{"formula": "NbAgSiS4", "sg": "R-3m, No. 166", "xc": "r2SCAN+rVV10", "density [g/cm³]": 4.65, "energy above competing phases [meV/atom]": 118, "cohesive energy [eV/atom]": 4.61, "states at Fermi level [per eV per atom]": 0.34}
{"formula": "A-type lanthanum sesquioxide", "case": "interstitial Au atom", "xc": "DD-RSH-CAM", "remark": "further charges may be stable", "transition level above valence band (+3/+1) [eV]": 2.13, "transition level below conduction band (+3/+1) [eV]": 4.16, "transition level above valence band (+1/-1) [eV]": 4.09, "transition level below conduction band (+1/-1) [eV]": 2.21}
{"formula": "PdBaSbO6", "sg": "P312, No. 149", "xc": "DFT (r2SCAN)", "bulk modulus [GPa]": 94}
{"formula": "Sc3Gd2Rb5O10", "sg": "C2/m, No. 12", "xc": "r2SCAN+rVV10", "density [g/cm³]": 5.50, "energy above competing phases [meV/atom]": 23, "cohesive energy [eV/atom]": 5.65}
{"formula": "Mg4RbSb3", "sg": "P4/mmm, No. 123", "xc": "DD-RSH-CAM", "calculated band gap [eV]": 1.5}
{"formula": "KCs4H3F2", "sg": "Immm, No. 71", "xc": "r2SCAN+rVV10", "distance to the next valence band [eV]": 0.14}
{"formula": "thortveitite-type cadmium diarsenate", "xc": "DFT (r2SCAN)", "net moment [μB/atom]": 0.0}
{"formula": "ScCd2CuTe4", "sg": "I-42m, No. 121", "xc": "GAM", "bulk modulus [GPa]": 31}
{"formula": "Co3TmB2", "sg": "P6/mmm, No. 191", "xc": "DFT (r2SCAN)", "interband ε2 (0.5 eV)": 43, "interband ε2 (0.75 eV)": 41, "interband ε2 (1 eV)": 35, "interband ε2 (1.25 eV)": 27, "interband ε2 (1.5 eV)": 27, "interband ε2 (2 eV)": 19}
{"formula": "IrPtMgO6", "sg": "P-31c, No. 163", "xc": "DFT (r2SCAN)", "net moment [μB/atom]": 0.0}
{"formula": "NiVP2O8", "sg": "P21/m, No. 11", "case": "at 600 K", "xc": "r2SCAN+U", "cubic forces at classical thermal displacements percent of harmonic": 18, "four phonon percent of heat carrying phonons scattering": 10, "tunnelling percent of conductivity": 11}
{"formula": "C2N3S3", "sg": "P21/c, No. 14", "xc": "r2SCAN+rVV10", "bulk over shear modulus": 1.81, "longitudinal sound speed [km/s]": 3.42, "transverse sound speed [km/s]": 1.93, "mean sound speed [km/s]": 2.14, "Debye temperature [K]": 258, "minimum lattice thermal conductivity [W/(m K)]": 0.66}
{"formula": "Sr5Pd2Ga", "sg": "I4/mcm", "xc": "DFT (r2SCAN)", "elastic constant (C11) [GPa]": 46.6, "elastic constant (C12) [GPa]": 25.5, "elastic constant (C13) [GPa]": 20.4, "elastic constant (C33) [GPa]": 45.6, "elastic constant (C44) [GPa]": 18.4, "elastic constant (C66) [GPa]": 20.7}
{"formula": "Cu2Ba2PAs", "sg": "P-6m2, No. 187", "case": "-1.5% biaxial strain in the (10-10) plane", "xc": "DFT (r2SCAN)", "volume [Å³/atom]": 24}
{"formula": "ordered KBr0.625Cl0.375", "sg": "R-3m, No. 166", "xc": "r2SCAN+rVV10", "mean Bader charge (K) [e]": 0.84, "mean Bader charge (Br) [e]": -0.83, "mean Bader charge (Cl) [e]": -0.86}
{"formula": "Sr2YMoO6", "sg": "P21/c", "xc": "r2SCAN+U", "Curie temperature [K]": 14, "mean field temperature [K]": 21, "Curie Weiss temperature [K]": 21, "magnon bandwidth [meV]": 29, "spin wave stiffness [meV Å²]": 36, "exchange stiffness [pJ/m]": 0.10}
{"formula": "MoSi2-type ZnTi2", "sg": "I4/mmm, No. 139", "xc": "DFT (r2SCAN)", "density of states within about 0.4 eV of the Fermi level [states/eV per atom]": 0.779, "highest zone-centre vibration of the computed cell [cm⁻¹]": 287.9}
{"formula": "Mg2InBi2", "sg": "P21/m", "xc": "r2SCAN+rVV10", "field gradient Vzz (In) [×10²¹ V/m²]": -7.35, "field gradient's asymmetry (In)": 0.65, "quadrupole coupling size (In) [MHz]": 137, "highest NQR line (In) [MHz]": 22.1}
{"formula": "Nb2MnSi2", "sg": "P4/mbm", "case": "(100) surface, 9.5 Å film", "xc": "PBEsol+DMFT", "remark": "not the ground state", "largest lasting moment of a d shell in the paramagnet [μB]": 3.326, "largest instantaneous moment of a d shell [μB]": 3.532}
{"formula": "AgCs2P", "sg": "Cmcm, No. 63", "xc": "r2SCAN+rVV10", "bulk modulus [GPa]": 22}
{"formula": "Sc2YAs3", "sg": "P-3m1, No. 164", "xc": "DFT (r2SCAN)", "states at the Fermi level per eV per atom of its element (Y 4d)": 0.12, "states at the Fermi level per eV per atom of its element (Sc 3d)": 0.12, "states at the Fermi level per eV per atom of its element (As 4s)": 0.00, "states at the Fermi level per eV per atom of its element (As 4p)": 0.075}
{"formula": "Mn2WB4", "sg": "Immm, No. 71", "case": "+4.5% biaxial strain in the (010) plane", "xc": "MACE-MPA-0 (machine-learned potential)", "volume [Å³/atom]": 9}
{"formula": "Cs2BrClF2", "sg": "I4mm, No. 107", "case": "neutral vacant Br site, 30-atom cell", "xc": "DFT (r2SCAN)", "mean outward shift of the defect site's first shell of neighbours [Å]": 0.305, "largest shift of a host atom [Å]": 0.353}
{"formula": "TiFeMgO4", "sg": "P41, No. 76", "xc": "r2SCAN+U", "calculated least direct gap [eV]": 1.82}